Calculated properties

Cd2HgTe3 (cadmium mercury telluride) (Cmc21) | r²SCAN | elastic Debye temperature θ_D 149.5 K